{"compound": "Rb2LiAlP2", "space_group": "Ibam", "method": "r²SCAN+rVV10", "field gradient Vzz (P) [×10²¹ V/m²]": -2.27, "field gradient's asymmetry (P)": 0.16}
{"compound": "PaMnFeP2", "space_group": "I-4m2", "method": "r²SCAN", "field gradient Vzz (Mn) [×10²¹ V/m²]": -2.22, "field gradient's asymmetry (Mn)": 0.00, "quadrupole coupling size (Mn) [MHz]": 17.8, "highest NQR line (Mn) [MHz]": 5.33, "field gradient Vzz (Fe) [×10²¹ V/m²]": -2.25, "field gradient's asymmetry (Fe)": 0.00}